First-principles data

Task: estimate the DFT (r2SCAN) result for TbFe2Ge2 in I4/mmm (remark: metallic, and in good metals electrons carry most of the heat).
Answer: B/G ratio 1.97, P-wave velocity V<sub>P</sub> 4.82 km s⁻¹, transverse sound velocity 2.65 km s⁻¹, mean sound speed 2.96 km s⁻¹, Θ<sub>D</sub> 344 K and κ<sub>ph</sub>,min 0.86 W/(m·K)

Task: estimate the r2SCAN+rVV10 result for Hf2VTe4 in C2/m (remark: metallic, and in good metals electrons carry most of the heat).
Answer: B/G ratio 1.47, P-wave velocity V<sub>P</sub> 3.69 km s⁻¹, transverse sound velocity 2.20 km s⁻¹, mean sound speed 2.44 km s⁻¹, Θ<sub>D</sub> 246 K and κ<sub>ph</sub>,min 0.52 W/(m·K)

Task: estimate the DFT (r2SCAN) result for V4GaAl4 in I4/mmm (remark: metallic, and in good metals electrons carry most of the heat).
Answer: B/G ratio 1.37, P-wave velocity V<sub>P</sub> 6.73 km s⁻¹, transverse sound velocity 4.09 km s⁻¹, mean sound speed 4.52 km s⁻¹, Θ<sub>D</sub> 549 K and κ<sub>ph</sub>,min 1.4 W/(m·K)

Task: estimate the DFT (r2SCAN) result for YMnSi<sub>2</sub> in No. 63 (remark: metallic, and in good metals electrons carry most of the heat).
Answer: B/G ratio 1.52, P-wave velocity V<sub>P</sub> 6.76 km s⁻¹, transverse sound velocity 4.00 km s⁻¹, mean sound speed 4.43 km s⁻¹, Θ<sub>D</sub> 515 K and κ<sub>ph</sub>,min 1.3 W/(m·K)

Task: estimate the DFT (r2SCAN) result for Y<sub>2</sub>Ni<sub>3</sub>CuGa<sub>4</sub> in No. 115 (remark: metallic, and in good metals electrons carry most of the heat).
Answer: B/G ratio 3.82, P-wave velocity V<sub>P</sub> 4.72 km s⁻¹, transverse sound velocity 2.08 km s⁻¹, mean sound speed 2.35 km s⁻¹, Θ<sub>D</sub> 276 K and κ<sub>ph</sub>,min 0.77 W/(m·K)

Q: What does DFT (r2SCAN) give for YSc<sub>3</sub>Mg<sub>2</sub> in No. 123 (remark: metallic, and in good metals electrons carry most of the heat)?
A: The B/G ratio is 1.77, the P-wave velocity V<sub>P</sub> is 5.36 km s⁻¹, the transverse sound velocity is 3.04 km s⁻¹, the mean sound speed is 3.38 km s⁻¹, the Θ<sub>D</sub> is 343 K and the κ<sub>ph</sub>,min is 0.74 W/(m·K).

Q: What does DFT (r2SCAN) give for Ta<sub>4</sub>Au<sub>2</sub>CN in No. 164 (remark: metallic, and in good metals electrons carry most of the heat)?
A: The B/G ratio is 2.49, the P-wave velocity V<sub>P</sub> is 4.73 km s⁻¹, the transverse sound velocity is 2.42 km s⁻¹, the mean sound speed is 2.71 km s⁻¹, the Θ<sub>D</sub> is 330 K and the κ<sub>ph</sub>,min is 0.89 W/(m·K).

Task: estimate the DFT (r2SCAN) result for Mn<sub>2</sub>Al<sub>13</sub> in No. 2 (remark: metallic, and in good metals electrons carry most of the heat).
Answer: B/G ratio 1.98, P-wave velocity V<sub>P</sub> 6.64 km s⁻¹, transverse sound velocity 3.65 km s⁻¹, mean sound speed 4.07 km s⁻¹, Θ<sub>D</sub> 485 K and κ<sub>ph</sub>,min 1.2 W/(m·K)

Task: estimate the DFT (r2SCAN) result for Hf<sub>2</sub>Ta<sub>2</sub>Pd in No. 139 (remark: metallic, and in good metals electrons carry most of the heat).
Answer: B/G ratio 2.58, P-wave velocity V<sub>P</sub> 4.10 km s⁻¹, transverse sound velocity 2.07 km s⁻¹, mean sound speed 2.32 km s⁻¹, Θ<sub>D</sub> 261 K and κ<sub>ph</sub>,min 0.65 W/(m·K)

Q: What does r2SCAN+rVV10 give for PtSnSe<sub>4</sub> in No. 12?
A: The B/G ratio is 1.64, the P-wave velocity V<sub>P</sub> is 3.25 km s⁻¹, the transverse sound velocity is 1.89 km s⁻¹, the mean sound speed is 2.09 km s⁻¹, the Θ<sub>D</sub> is 217 K and the κ<sub>ph</sub>,min is 0.47 W/(m·K).

Q: What does r2SCAN+rVV10 give for Ca5MnSe6 in C2/m?
A: The B/G ratio is 1.55, the P-wave velocity V<sub>P</sub> is 5.08 km s⁻¹, the transverse sound velocity is 2.99 km s⁻¹, the mean sound speed is 3.32 km s⁻¹, the Θ<sub>D</sub> is 339 K and the κ<sub>ph</sub>,min is 0.72 W/(m·K).

Q: What does DFT (r2SCAN) give for Sm<sub>6</sub>Co<sub>2</sub>Ga in No. 71 (remark: metallic, and in good metals electrons carry most of the heat)?
A: The B/G ratio is 2.20, the P-wave velocity V<sub>P</sub> is 3.19 km s⁻¹, the transverse sound velocity is 1.70 km s⁻¹, the mean sound speed is 1.89 km s⁻¹, the Θ<sub>D</sub> is 191 K and the κ<sub>ph</sub>,min is 0.42 W/(m·K).

Task: estimate the DFT (r2SCAN) result for BaLaAgO<sub>3</sub> in No. 11.
Answer: B/G ratio 4.60, P-wave velocity V<sub>P</sub> 4.15 km s⁻¹, transverse sound velocity 1.70 km s⁻¹, mean sound speed 1.93 km s⁻¹, Θ<sub>D</sub> 210 K and κ<sub>ph</sub>,min 0.56 W/(m·K)

Q: What does DFT (r2SCAN) give for ScHf<sub>2</sub>Al<sub>9</sub> in No. 123 (remark: metallic, and in good metals electrons carry most of the heat)?
A: The B/G ratio is 1.41, the P-wave velocity V<sub>P</sub> is 6.26 km s⁻¹, the transverse sound velocity is 3.78 km s⁻¹, the mean sound speed is 4.18 km s⁻¹, the Θ<sub>D</sub> is 485 K and the κ<sub>ph</sub>,min is 1.2 W/(m·K).

Task: estimate the DFT (r2SCAN) result for La6MnGe2S14 in P3.
Answer: B/G ratio 1.95, P-wave velocity V<sub>P</sub> 4.89 km s⁻¹, transverse sound velocity 2.70 km s⁻¹, mean sound speed 3.01 km s⁻¹, Θ<sub>D</sub> 312 K and κ<sub>ph</sub>,min 0.69 W/(m·K)

Task: estimate the DFT (r2SCAN) result for NbNi<sub>5</sub>Zn<sub>4</sub> in No. 123 (remark: metallic, and in good metals electrons carry most of the heat).
Answer: B/G ratio 2.57, P-wave velocity V<sub>P</sub> 5.49 km s⁻¹, transverse sound velocity 2.78 km s⁻¹, mean sound speed 3.12 km s⁻¹, Θ<sub>D</sub> 405 K and κ<sub>ph</sub>,min 1.2 W/(m·K)

Task: estimate the DFT (r2SCAN) result for LaMgB<sub>3</sub>O<sub>7</sub> in No. 67.
Answer: B/G ratio 1.59, P-wave velocity V<sub>P</sub> 8.84 km s⁻¹, transverse sound velocity 5.17 km s⁻¹, mean sound speed 5.73 km s⁻¹, Θ<sub>D</sub> 816 K and κ<sub>ph</sub>,min 2.4 W/(m·K)

Task: estimate the DFT (r2SCAN) result for Sc3Hf5P8 in R-3m (remark: metallic, and in good metals electrons carry most of the heat).
Answer: B/G ratio 1.57, P-wave velocity V<sub>P</sub> 5.77 km s⁻¹, transverse sound velocity 3.38 km s⁻¹, mean sound speed 3.75 km s⁻¹, Θ<sub>D</sub> 425 K and κ<sub>ph</sub>,min 1.0 W/(m·K)

Q: What does r2SCAN+rVV10 give for RbErS<sub>2</sub> in No. 166?
A: The B/G ratio is 1.59, the P-wave velocity V<sub>P</sub> is 4.32 km s⁻¹, the transverse sound velocity is 2.53 km s⁻¹, the mean sound speed is 2.80 km s⁻¹, the Θ<sub>D</sub> is 280 K and the κ<sub>ph</sub>,min is 0.59 W/(m·K).

Task: estimate the DFT (r2SCAN) result for Ca<sub>2</sub>BiO<sub>4</sub> in No. 227.
Answer: B/G ratio 2.98, P-wave velocity V<sub>P</sub> 5.37 km s⁻¹, transverse sound velocity 2.58 km s⁻¹, mean sound speed 2.91 km s⁻¹, Θ<sub>D</sub> 346 K and κ<sub>ph</sub>,min 0.94 W/(m·K)

Q: What does DFT (r2SCAN) give for NaTaN<sub>2</sub> in No. 166?
A: The B/G ratio is 1.38, the P-wave velocity V<sub>P</sub> is 5.98 km s⁻¹, the transverse sound velocity is 3.63 km s⁻¹, the mean sound speed is 4.01 km s⁻¹, the Θ<sub>D</sub> is 523 K and the κ<sub>ph</sub>,min is 1.4 W/(m·K).

Task: estimate the DFT (r2SCAN) result for Zr<sub>6</sub>RhSn<sub>2</sub> in No. 189 (remark: metallic, and in good metals electrons carry most of the heat).
Answer: B/G ratio 2.14, P-wave velocity V<sub>P</sub> 5.05 km s⁻¹, transverse sound velocity 2.71 km s⁻¹, mean sound speed 3.02 km s⁻¹, Θ<sub>D</sub> 322 K and κ<sub>ph</sub>,min 0.74 W/(m·K)

Task: estimate the DFT (r2SCAN) result for Sc<sub>4</sub>C<sub>2</sub>SbS in No. 187 (remark: metallic, and in good metals electrons carry most of the heat).
Answer: B/G ratio 1.50, P-wave velocity V<sub>P</sub> 7.06 km s⁻¹, transverse sound velocity 4.19 km s⁻¹, mean sound speed 4.64 km s⁻¹, Θ<sub>D</sub> 540 K and κ<sub>ph</sub>,min 1.3 W/(m·K)

Q: What does DFT (r2SCAN) give for Mn<sub>5</sub>Fe<sub>5</sub>Ga<sub>2</sub> in No. 12 (remark: metallic, and in good metals electrons carry most of the heat)?
A: The B/G ratio is 2.12, the P-wave velocity V<sub>P</sub> is 5.10 km s⁻¹, the transverse sound velocity is 2.75 km s⁻¹, the mean sound speed is 3.07 km s⁻¹, the Θ<sub>D</sub> is 388 K and the κ<sub>ph</sub>,min is 1.1 W/(m·K).